{"compound": "CaAu3Ga", "space_group": "Pa-3", "system": "Ge at infinite dilution", "method": "r2SCAN", "remark": "it replaces Ga; with a chemical potential of -0.59 eV for the replaced atom", "enthalpy of dissolution of the solute from its elemental form [eV]": -0.04}